Computed values

CrF₇Li₄ (space group F-43m) was studied in r²SCAN+U (remark: the magnetic order is undecided), where its total magnetic moment equals 3.0 μB per formula unit. OSc₃ (space group P6₃22) was studied in r²SCAN, where its total magnetic moment equals 0.00 μB per formula unit. F₁₂Fe₃Rb₄Zn (space group R-3m) was studied in PBE+U (remark: another spin order may be lower), where its total magnetic moment equals 12.0 μB per formula unit. Ir₆NbTi (space group P4/mmm) was studied in r²SCAN, where its total magnetic moment equals 0.00 μB per formula unit. C₈H₂₈F₁₀N₄O₂Ti₂ (space group P2₁/c) was studied in HSE06 (remark: not the ground state), where its total magnetic moment equals 0.00 μB per formula unit. Cs₂CuF₆Rh (space group P-3m1) was studied in r²SCAN, where its total magnetic moment equals 0.00 μB per formula unit. Within r²SCAN, F₆Na₂RbSc (space group P6₃) is found to have a total magnetic moment of 0.00 μB per formula unit. Within r²SCAN, CoIr₃ (space group P-6m2) (remark: other calculations of this phase find no net moment) is found to have a total magnetic moment of 2.59 μB per formula unit.